First-principles data

Q: What does r²SCAN give for Sr2Si(CN2)4 (I-4)?
A: The r2SCAN electronic dielectric constant is 3.01.

Q: What does r²SCAN give for CsAgCl2 (I4/mcm)?
A: The r2SCAN electronic dielectric constant is 2.86.

Task: estimate the r²SCAN result for Zn4BAsO4 (I-4).
Answer: r2SCAN electronic dielectric constant 6.41

Task: estimate the r²SCAN result for AgHgGaSe3 (C2221).
Answer: r2SCAN electronic dielectric constant 7.88

Task: estimate the r²SCAN result for CsPaTe3 (Pm-3m).
Answer: r2SCAN electronic dielectric constant 14.07

Q: What does r²SCAN give for NaAsSe2 (Cc)?
A: The r2SCAN electronic dielectric constant is 6.56.

Q: What does r²SCAN give for Li2BeF4 (lithium tetrafluoroberyllate) (Cm)?
A: The r2SCAN electronic dielectric constant is 1.93.

Task: estimate the r²SCAN result for RaTiO3 (R3m).
Answer: r2SCAN electronic dielectric constant 4.89